{"compound": "Y₂PtAg", "space_group": "Fm3̄m", "method": "optPBE-vdW", "unit cell volume (Z = 4) [Å³]": 361.6}
{"compound": "Sr₂CaAmO₆", "space_group": "P2₁/c", "method": "r2SCAN", "unit cell volume (20 atoms) [Å³]": 299.4, "volume per atom [Å³]": 14.97}
{"compound": "CrVO4-type ferric orthophosphate", "method": "HSE06", "unit cell volume (Z = 4) [Å³]": 261.1}
{"compound": "PbAu2SiSe4", "space_group": "I222", "method": "r2SCAN", "unit cell volume [Å³]": 435.4, "number of formula units Z": 2}
{"compound": "Mg₃SiO", "space_group": "P4/mbm", "method": "r²SCAN+rVV10", "unit cell volume [Å³]": 146.0, "number of atoms in the cell": 10, "volume per atom [Å³]": 14.60}
{"compound": "Ru₄B₅", "space_group": "P6₃/mmc", "method": "r2SCAN", "unit cell volume [Å³]": 173.7, "number of atoms in the cell": 18}
{"compound": "Hf₂Rh", "space_group": "P3̄m1", "method": "optB88-vdW", "unit cell volume [Å³]": 110.5, "number of formula units Z": 2}
{"compound": "CaSi2Se5", "space_group": "Pbam", "method": "r2SCAN", "unit cell volume (64 atoms) [Å³]": 1842}